Calculated properties

orthorhombic FeDy2N3 [Immm], O_i defect | DFT-PBEsol (remark: 4f moments left out) | Eb of one added O atom 1.04 eV | relaxation volume of one O interstitial 6.2 Å3 | net cell magnetic moment change ΔM for one added O atom 0.00 μ_B
orthorhombic Ir2Fe [Immm], O_i defect | DFT (r2SCAN) | Eb of one added O atom -0.42 eV | relaxation volume of one O interstitial 11.1 Å3 | net cell magnetic moment change ΔM for one added O atom 1.85 μ_B
hexagonal Zr4AlN3 [P63/mmc], O_i defect | DFT (r2SCAN) | Eb of one added O atom 4.26 eV | relaxation volume of one O interstitial 1.2 Å3 | net cell magnetic moment change ΔM for one added O atom 0.00 μ_B